Si<sub>3</sub>C<sub>3</sub>H<sub>4</sub> (C222<sub>1</sub>, #20) by r2SCAN => unit cell volume (Z = 12) 1218 Å³
SrLa<sub>2</sub>S<sub>2</sub>F<sub>4</sub> (I4/mmm, #139) by SevenNet-0+D3(BJ) (machine-learned potential) => unit-cell volume 321.7 Å³, number of formula units Z 2
Ti<sub>3</sub>Os (Fm-3m, #225) by r2SCAN => unit-cell volume 251.5 Å³, number of atoms in the cell 16, volume per atom 15.72 Å³
TiNiCuAl (F-43m, #216) by PBEsol => cell volume V 204.1 Å³, number of formula units Z 4